DFT results

SrY2Sc2Si2S (space group P4/mmm) by r²SCAN -> unit cell volume (Z = 1) 193.8 Å³
Cs2Hf3O8 (space group P21/m) by r²SCAN0 -> unit cell volume 1117 Å³, number of atoms in the cell 52, volume per atom 21.48 Å³
TaTi5 (space group P6/mmm) by r²SCAN -> volume of the conventional unit cell 103.4 Å³, number of formula units Z 1
CrPt6Pb (space group P4/mmm) by PBEsol -> volume of the conventional unit cell 125.2 Å³, number of atoms in the cell 8, volume per atom 15.65 Å³
2H-S2Sn by PET-OMat-S+D3(BJ) (machine-learned potential) -> unit-cell volume (3 atoms) 67.82 Å³
CoRuZr4 (space group I422) by r²SCAN -> volume of the conventional unit cell (Z = 2) 232.3 Å³
Ag3TaSSe3 (space group R3m) by PET-OMat-S (machine-learned potential) -> volume of the unit cell (hexagonal axes, Z = 3) 724.7 Å³
AuLa2O4 (space group I4/mmm) by WC -> unit-cell volume (14 atoms) 211.6 Å³, volume per atom 15.11 Å³
C2GaTa3 (space group P63/mmc) by r²SCAN -> volume of the conventional unit cell 157.3 Å³, number of atoms in the cell 12, volume per atom 13.11 Å³
Te2Ti (space group Fd-3m) by SevenNet-l3i5 (machine-learned potential) -> unit-cell volume 1351 Å³, number of atoms in the cell 48
Cu3Ta (space group Fm-3m) by PET-OMAD-S (machine-learned potential) -> unit cell volume (16 atoms) 206.1 Å³
Ge7Si (space group P3m1) by GFN1-xTB (tight binding) -> unit cell volume 192.2 Å³, number of formula units Z 1, volume per atom 24.02 Å³
BNO4 (space group I-4) by AM05 -> unit cell volume 97.63 Å³, number of atoms in the cell 12
CuO5Y3 (space group Pbam) by r²SCAN -> volume of the conventional unit cell 521.6 Å³, number of atoms in the cell 36
AgAl5Ti4 (space group P4/mmm) by PBEsol -> cell volume V 158.1 Å³, number of atoms in the cell 10, volume per atom 15.81 Å³
B2Pt2Y (space group Fddd) by PBEsol -> unit-cell volume (Z = 8) 596.4 Å³, volume per atom 14.91 Å³